Crystal  Symmetry  Functional  Result
HfFe4Sn  #216  r²SCAN  Im ε_inter at ħω = 3 eV 17; Im ε_inter at ħω = 5 eV 9.5
CaLaY2  R3m  r²SCAN  Im ε_inter at ħω = 0.5 eV 67; Im ε_inter at ħω = 0.75 eV 42; Im ε_inter at ħω = 1 eV 32; Im ε_inter at ħω = 1.25 eV 33; Im ε_inter at ħω = 1.5 eV 25; Im ε_inter at ħω = 2 eV 17
Ag9ZnIn2  #123  r²SCAN  Im ε_inter at ħω = 3 eV 5.3; Im ε_inter at ħω = 5 eV 3.4
Mg2Zn5Ga4  #71  r²SCAN  Im ε_inter at ħω = 0.5 eV 108; Im ε_inter at ħω = 0.75 eV 99; Im ε_inter at ħω = 1 eV 80; Im ε_inter at ħω = 1.25 eV 63; Im ε_inter at ħω = 1.5 eV 54; Im ε_inter at ħω = 2 eV 41
Pt2Ga2Al  #164  r²SCAN  Im ε_inter at ħω = 0.5 eV 20; Im ε_inter at ħω = 0.75 eV 14; Im ε_inter at ħω = 1 eV 8.7; Im ε_inter at ħω = 1.25 eV 13; Im ε_inter at ħω = 1.5 eV 11; Im ε_inter at ħω = 2 eV 14
ScAu4Zn2Al  R-3m  r²SCAN  Im ε_inter at ħω = 3 eV 11; Im ε_inter at ħω = 5 eV 5.0
Y3Pd2Al7  #166  r²SCAN  Im ε_inter at ħω = 0.5 eV 64; Im ε_inter at ħω = 0.75 eV 35; Im ε_inter at ħω = 1 eV 24; Im ε_inter at ħω = 1.25 eV 17; Im ε_inter at ħω = 1.5 eV 15; Im ε_inter at ħω = 2 eV 19
Pt3Cu3In2  Pmmm  r²SCAN  Im ε_inter at ħω = 0.5 eV 110; Im ε_inter at ħω = 0.75 eV 55; Im ε_inter at ħω = 1 eV 38; Im ε_inter at ħω = 1.25 eV 27; Im ε_inter at ħω = 1.5 eV 22; Im ε_inter at ħω = 2 eV 16
La6YMg5  #65  r²SCAN  Im ε_inter at ħω = 0.5 eV 71; Im ε_inter at ħω = 0.75 eV 46; Im ε_inter at ħω = 1 eV 36; Im ε_inter at ħω = 1.25 eV 35; Im ε_inter at ħω = 1.5 eV 29; Im ε_inter at ħω = 2 eV 17